Bi4Te3 in R-3m, #166 / r2SCAN+rVV10 / K_0: 33 GPa
Ag2HgS3SeSi in Cm, #8, Sb-for-S substitution (Sb(S)) / r2SCAN, against HSE06's band edges / donor CTL below the CB minimum: 0.82 eV / acceptor level above the VBM: 1.12 eV / deepest defect level measured from the nearest band edge: 0.52 eV
CGe2Mo2 in P63/mmc, #194, (0001)-oriented surface, slab: large / the study of adsorption in BEEF-vdW (on RPBE's structures) / Bayesian error estimate σ for the adsorption energy of hydrogen (BEEF-vdW): 0.11 eV / Bayesian error estimate σ for the adsorption energy of nitrogen (BEEF-vdW): 0.32 eV / spread of the difference between the H* and N* binding energies across the BEEF-vdW ensemble: 0.24 eV
Gd1.5Y1.5GaO6 in Cmc21, #36, random mixed crystal / r²SCAN / alloy mixing energy E_mix: 1.5 meV atom⁻¹ / regular solution parameter Ω: 0.020 eV per shared site / mass per unit volume: 6.55 g/cc / relative volume deviation from Vegard's law: 0.0 %
Ca3In2O12Si3 in Ia-3d, #230, Al-for-Si substitution (Al(Si)), at the defect's most favorable μ limit / r2SCAN with HSE06 band edges (remark: further charges may be stable) / defect formation energy with E_F halfway between the VBM and CBM: 0.17 eV
MgS2Sc in R-3m, #166, (10-10)-oriented surface, 10.4 Å thick / GGA-PBEsol / density of states within about 0.2 eV of the Fermi energy: 0.317 states/eV per atom
Ga6Rh in C2/c, #15 / r²SCAN / real part of the dielectric function at 633 nm: -11 / imaginary part of the dielectric constant at a wavelength of 633 nm: 36
Co6Ge6Ti in P6/mmm, #191, -2.25% uniaxial deformation along [0001] / r²SCAN / density of states within about 0.4 eV of the Fermi energy: 0.588 states/eV per atom / strain energy per atom: 7.168 meV atom⁻¹ / uniaxial normal stress (compression negative): -8.393 GPa
C8H10K4O13 in C2, #5, hole carriers / r2SCAN + SOC (remark: The holes are so heavy that they may hop rather than move in bands, which the calculation assumes) / S (600 K, doping 1e+18 cm⁻³): 762 μV K⁻¹ / S (600 K, doping 1e+19 cm⁻³): 564 μV K⁻¹ / S (600 K, doping 1e+20 cm⁻³): 365 μV K⁻¹ / S (600 K, doping 1e+21 cm⁻³): 166 μV K⁻¹
C12H10BrCuN6 in P-1 / r2SCAN+rVV10 / mean atoms-in-molecules (AIM) basin volume for Cu: 14.3 Å3 / mean atoms-in-molecules (AIM) basin volume for C: 9.7 Å3 / mean atoms-in-molecules (AIM) basin volume for N: 12.8 Å3 / mean atoms-in-molecules (AIM) basin volume for H: 5.6 Å3 / mean atoms-in-molecules (AIM) basin volume for Br: 39.0 Å3
H13LiMg4Os2 in P63/mmc, #194, H interstitial (H(i)), chemical potentials set by the host's decomposition products / r2SCAN with HSE06 band edges / defect formation energy with E_F halfway between the VBM and CBM: 0.85 eV
FeO12P3SrTi in R3c, #161 / r2SCAN+U / average partial charge on strontium by Bader partitioning: 1.73 e / average partial charge on iron by Bader partitioning: 2.09 e / average partial charge on titanium by Bader partitioning: 2.51 e / average partial charge on phosphorus by Bader partitioning: 3.90 e / average partial charge on oxygen by Bader partitioning: -1.50 e